With DFT-r2SCAN, we obtain for InAu₂BaGe (P4/nmm, tetragonal) a bulk modulus of 69 GPa. With DFT-r2SCAN, we obtain for the yttrium(III) carbonate (111) surface (I2₁3, cubic) (outermost layer 3 O, subsurface 3 O, 3 O and 3 C, from the bulk band edges) a surface electron affinity (EA) of 1.67 eV. Calculations on Fe substituting for Ru in Mo2RuAl5 (P4/mmm) (1 in 4) with LDA+SOC yield a DOS near E_F (about ±0.4 eV) of 0.684 states/eV per atom, a largest single-site spin moment (m_max) of 1.729 Bohr magnetons and a maximum magnitude of the site-projected orbital moment of 0.030 Bohr magnetons. Calculations on AlGaSrS₄ (P4/nbm, tetragonal) with r²SCAN+D3(BJ)-ATM+SOC yield a ΔH_f of -1.59 eV atom⁻¹. Calculations on GeSiC2 (R3m) (at 4.5 GPa) with r²SCAN+rVV10 yield a DOS near E_F (about ±0.2 eV) of 0.165 states/eV per atom. With r²SCAN+U, we obtain for Cr₂CaO₆ (C2/m, monoclinic) a 46 component of the elastic stiffness tensor in Voigt notation of 23.0 GPa. With DFT-r2SCAN, we obtain for AlGaMg₆ (Amm2, orthorhombic) a gallium 4s occupation number per atom of 1.7, an occupied Ga 4s band center relative to the Fermi level of -5.92 eV, a gallium 4p occupation number per atom of 3.2, an occupied Ga 4p band center relative to the Fermi level of -2.89 eV, an aluminum 3p occupation number per atom of 3.1 and an occupied Al 3p band center relative to the Fermi level of -2.90 eV. With DFT-r2SCAN, we obtain for Cs2LiInF6 (P-3m1) an average volume per atom of 18.4 Å³/atom. Calculations on As₂S₁₅ (C2/c, monoclinic) with r²SCAN+rVV10 yield a ΔH_f of -0.02 eV atom⁻¹. With MACE-MPA-0 (machine-learned potential), we obtain for Sn₂Ca₄TeSe₅ (C2/m, monoclinic) a min. optical phonon freq. at Γ (imag. as negative) of 46.12 cm^-1. With TM, we obtain for Mg2Cd5ZnO8 (P4mm) a DOS near E_F (about ±0.4 eV) of 0.186 states/eV per atom. With r²SCAN+rVV10, we obtain for CuPdCe₂Sb₄ (P-4m2, tetragonal) a palladium electric field gradient (V_zz) of 0.40 ×10²¹ V/m², an asymmetry parameter of the electric field gradient at Pd of 0.03, a magnitude of C_Q(Pd) of 6.40 MHz, a highest Pd NQR frequency of 1.92 MHz, a copper electric field gradient (V_zz) of 0.82 ×10²¹ V/m² and an asymmetry parameter of the electric field gradient at Cu of 0.02. With r²SCAN+U, we obtain for Ni₃Mg₂O₈ (C2/m, monoclinic) an average electron effective mass of 1.80 m0. With DFT-HSE06, we obtain for MnMgAc₂O₆ (Fm-3m, cubic) a maximum absolute local magnetic moment on Mn (atomic-sphere integration) of 2.59 Bohr magnetons. Calculations on Sn₂InFe₃ (P6/mmm, hexagonal) with DFT-r2SCAN yield a bulk modulus of 98 GPa. Calculations on MnAgF₆ (P-1, triclinic) with DFT-HSE06 yield a theoretical lowest direct bandgap of 2.38 eV. With DFT-r2SCAN, we obtain for palladium triphosphide (Im-3, cubic) an average atomic basin volume of palladium from Bader analysis of 16.7 Å³ and an average atomic basin volume of phosphorus from Bader analysis of 17.0 Å³. Calculations on Bi_Ge in Fe₁₃Ge₃ (Pm-3m, cubic) (sublattice concentration 1/6) with r²SCAN+rVV10 (remark: doubtful) yield a net magnetic moment of the simulation cell (spin only) of 66.14 Bohr magnetons. Calculations on CuAgF₃ (P2₁/c, monoclinic) with DFT-r2SCAN yield a shear modulus G of 16.2 GPa, a Young's modulus of 45.2 GPa, a Poisson's ratio σ of 0.40, a volumetric mass density of 5.99 g cm⁻³, a bulk modulus −V(∂P/∂V) of 69.5 GPa and a universal anisotropic index of 0.88. Calculations on K2CrNp2S6 (C2/m) with r²SCAN+rVV10 yield an electron effective mass along a of 1.8 m0 and an effective mass of electrons along the crystallographic b axis of 3.4 m0. With DFT-PBEsol, we obtain for Mn₄PtCo₃ (Im-3m, cubic) a theoretical band-gap energy of 0.00 eV. Calculations on Zr on Y's site in amorphous Y2O3 (mean over sites) with DFT-HSE06 (remark: this method failed its lab check; a learned potential made the glass; only 3 of 6 sites gave a value) yield an effective U for charge state 0 of 0.05 eV. With DFT-r2SCAN, we obtain for Ni2RhCu (I4/mmm) a shear modulus G of 86.8 GPa, a Young's modulus of 229 GPa, a Poisson's ratio σ of 0.32, a volumetric mass density of 10.1 g cm⁻³, a bulk modulus −V(∂P/∂V) of 211 GPa and a universal anisotropic index of 1.0. Calculations on RbK₃Se₂O₈ (P-3m1, trigonal) with DFT-r2SCAN yield an oxygen 2p occupation number per atom of 5.0 and a band center ε_2p − E_VBM of occupied O states of -1.64 eV.